| Formula | Symmetry | Case | Theory | Remark | Result |
|---|---|---|---|---|---|
| K2S2O8 | P-1 | - | r2SCAN | - | Vzz at the K nucleus 1.00 ×10²¹ V/m²; ηQ(K) 0.75; absolute value of eQV_zz/h at the potassium nucleus 1.46 MHz; highest K NQR frequency 0.795 MHz; Vzz at the S nucleus 7.65 ×10²¹ V/m²; ηQ(S) 0.07 |
| MnFe3Al4 | I4/mmm | - | r2SCAN | - | computed band gap 0.00 eV |
| Ca4Cd | I4/m | - | r2SCAN | - | frequency of the lowest Γ-point optical mode (negative values denote imaginary frequencies) 82.99 cm^-1 |
| Sn3SiO8 | C222 | - | vdW-DF2 | - | me* 0.19 m0 |
| hexagonal ZnIn2S4 | P-3m1 | - | r²SCAN+rVV10 | - | computed V(∂Eg^dir/∂V) -0.49 eV; bulk modulus under hydrostatic loading 33.7 GPa |
| BaHg2Tl2 | P42/mnm | - | r2SCAN | - | mean Bader effective charge QB of Ba 1.31 e; mean Bader effective charge QB of Hg -0.45 e; mean Bader effective charge QB of Tl -0.20 e |
| CaFeIrSi2 | I-4m2 | - | r²SCAN + SOC | - | MAE density 2.16 MJ/m³; E_MCA 1.1 meV per magnetic atom |
| NiAs-type BaO | P63/mmc | carbon-for-oxygen substitution (CO) | r²SCAN with HSE06 band edges | - | number of unpaired electrons (q = -2) 0.00 |
| Mn4Al13Si4 | I-4m2 | copper-for-manganese substitution (CuMn), 1/8 substitution | r²SCAN+rVV10 | - | density of states within about 0.4 eV of the Fermi energy 0.386 states/eV per atom; spin polarization near the Fermi level 8.40 % |
| Tc2N | P63/mmc | - | r2SCAN | - | resistivity–mean free path product along the worst axis 9.28 ×10⁻¹⁶ Ω m² |
| Sr6ZrO8 | Fm-3m | free carriers (electrons) | r²SCAN + SOC | - | Seebeck coefficient at 600 K and a carrier concentration of 1e+18 cm⁻³ -642 μV/K; Seebeck coefficient at 600 K and a carrier concentration of 1e+19 cm⁻³ -445 μV/K; Seebeck coefficient at 600 K and a carrier concentration of 1e+20 cm⁻³ -259 μV/K; Seebeck coefficient at 600 K and a carrier concentration of 1e+21 cm⁻³ -102 μV/K |
| Y4MgAu | F-43m | - | r2SCAN | - | Y 4d PDOS at EF (states/eV/Y atom) 1.13; Au 5d PDOS at EF (states/eV/Au atom) 0.060 |
| MgIr8 | I4/mmm | - | r2SCAN | - | unscreened Drude plasma energy 3.97 eV; unscreened plasma energy (minimum over polarisation directions) 3.30 eV; −ε1/ε2 at 633 nm 0.46; solar absorptance of an opaque sample 26 %; visible light transmission (VLT) through a 10 nm film 11 %; energy width ΔE of the hyperbolic window 0.00 eV |
| Y2Pt4InGa | P-3m1 | - | LDA | - | density of states within about 0.4 eV of the Fermi energy 0.471 states/eV per atom |
| Fr2MnCl6 | Fm-3m | - | r²SCAN+U+rVV10 | - | energy offset ΔE to the next same-spin valence band 0.00 eV |
| Na2IrH5 | Pnma | - | r2SCAN | - | formation energy relative to the convex hull 15 meV/atom; E_coh 3.02 eV/atom; ρ_calc 4.97 g/cc; formation energy per atom including spin-orbit coupling -0.394 eV/atom |
| RbLaSe2 | R-3m | - | r²SCAN+rVV10 | - | first moment of the normalized rubidium partial phonon density of states 78 cm^-1; first moment of the normalized lanthanum partial phonon density of states 108 cm^-1; first moment of the normalized selenium partial phonon density of states 119 cm^-1 |
| V2MoFe | P4/mmm | neutral vanadium-on-iron antisite, supercell of 32 atoms | HSE06 | - | density of states within about 0.4 eV of the Fermi energy 0.366 states/eV per atom |
| SrAu2O4 | I41/a | gadolinium-for-strontium substitution (GdSr) | DD-RSH-CAM | further charges may be stable; 4f levels left out | E(+/0) - E_VBM 3.26 eV; E_CBM - E(+/0) 0.95 eV |
| Li2CdSiSe4 | I-4 | - | r2SCAN | - | magnetization M 0.00 μB per atom |
| FeNiRh4In2 | P4/mmm | - | r2SCAN | - | In 5s PDOS per atom integrated over occupied states 1.1; In 5p PDOS per atom integrated over occupied states 2.2 |
| Rb3Bi2InS6 | C2/m | - | r²SCAN+rVV10 | - | average atomic basin volume of rubidium from Bader analysis 27.3 Å³; average atomic basin volume of bismuth from Bader analysis 22.3 Å³; average atomic basin volume of indium from Bader analysis 15.8 Å³; average atomic basin volume of sulfur from Bader analysis 30.9 Å³ |
| Nb10FeRe | I4/mmm | - | r²SCAN+rVV10 | - | V/N 17.0 Å³/atom |
| SrCu2(BO3)2 | I4/mcm | - | r2SCAN | - | absolute value of eQV_zz/h at the copper nucleus 27.6 MHz; highest Cu NQR frequency 14.0 MHz; Vzz at the B nucleus 2.58 ×10²¹ V/m²; ηQ(B) 0.02; absolute value of eQV_zz/h at the boron nucleus 2.54 MHz; highest B NQR frequency 1.27 MHz |